DFT results

Compound	Space group	System	Method	Result
La₅Si₃N₉	#64	(111) facet, terminated by N over N (out of SiN), Si, a half layer of N, Si (out of SiN), LaN, N, N and La	DFT-r2SCAN	N surface-atom displacement along the outward normal, referenced to the slab center 0.14 Å
LaNiSn₂	#63	(001) facet, terminated by LaNiSn₂ over LaNiSn₂	DFT-r2SCAN	La surface-atom displacement along the outward normal, referenced to the slab center -0.12 Å; Ni surface-atom displacement along the outward normal, referenced to the slab center -0.21 Å; Sn surface-atom displacement along the outward normal, referenced to the slab center 0.17 Å
lanthanum cobalt manganese oxide	#148	(101̄4) facet, terminated by O over O and La₂CoMnO₂	r²SCAN+U	O surface-atom displacement along the outward normal, referenced to the slab center -0.25 Å
Pd₅InSe	#123	(100) facet, terminated by a half layer of Pd₂In over Pd₃Se	DFT-r2SCAN	Pd surface-atom displacement along the outward normal, referenced to the slab center -0.17 Å; In surface-atom displacement along the outward normal, referenced to the slab center -0.11 Å